{"compound": "P2PdS6", "space_group": "#5", "method": "r2SCAN+rVV10", "mean Bader effective charge Q_B of Pd [e]": 0.59, "mean Bader effective charge Q_B of P [e]": 1.31, "mean Bader effective charge Q_B of S [e]": -0.54}
{"compound": "MnPt5Ag2", "space_group": "I4/mmm", "method": "r2SCAN meta-GGA", "mean Bader effective charge Q_B of Mn [e]": 1.14, "mean Bader effective charge Q_B of Pt [e]": -0.32, "mean Bader effective charge Q_B of Ag [e]": 0.23}